DFT results

## Ga2InTe3, neutral vacant tellurium site (site 6 of 6) in a sheet, simulation box of 36 atoms
DFT (PBEsol) results
separation of the outermost nuclei along the surface normal: 5.720 angstrom
average outward breathing displacement of the defect's nearest neighbours: -0.348 angstrom
largest displacement of a host atom: 0.451 angstrom